Simulation summary

## Zr4Ta2BiSb [P4/mmm], 2 + 2 superlattice
OFR2 results
calculated electronic band gap: 0.00 eV

## Al₂GaO₆Sc [P-3m1], +1.5% uniaxial strain along [0001]
PBE0 results
calculated electronic band gap: 5.92 eV